Compound; Symmetry; Method; Result
potassium sodium bismuth chloride (KNaBi2Cl8); P2/m, monoclinic; r²SCAN+rVV10 shifted to the HSE06 gap; "long-wavelength refractive index 1.91; electronic contribution to the dielectric constant 3.65; 589 nm refractive index 1.98; optical anisotropy Δn in the long-wavelength limit 0.103; Δn(589 nm) 0.118; Abbe number 19"
barium iridium fluoride (BaIrF6); R-3, rhombohedral; r²SCAN shifted to the HSE06 gap; "long-wavelength refractive index 1.67; electronic contribution to the dielectric constant 2.80; 589 nm refractive index 1.75; optical anisotropy Δn in the long-wavelength limit 0.072; Δn(589 nm) 0.107; direct absorption onset at α = 1 μm⁻¹ 2.24 eV"
C14H19ClO; P21/m, monoclinic; r²SCAN+rVV10 shifted to the HSE06 gap; "long-wavelength refractive index 1.70; electronic contribution to the dielectric constant 2.89; 589 nm refractive index 1.74; optical anisotropy Δn in the long-wavelength limit 0.283; Δn(589 nm) 0.328; Abbe number 27"
barium zirconium oxide (Ba3Zr2O7); I4/mmm, tetragonal; r²SCAN shifted to the HSE06 gap; "long-wavelength refractive index 2.00; electronic contribution to the dielectric constant 4.00; 589 nm refractive index 2.04; optical anisotropy Δn in the long-wavelength limit 0.030; Δn(589 nm) 0.033; Abbe number 37"